- BaSiN₂ (Cmce), (010) facet, sites: 1: the study of adsorption in the RPA (on RPBE's orbitals and r2SCAN's structures) oxygen adsorption energy in the random phase approximation 1.00 eV, sulfur adsorption energy in the random phase approximation -0.79 eV, ΔΔE_ads(O − S) at the RPA level 1.79 eV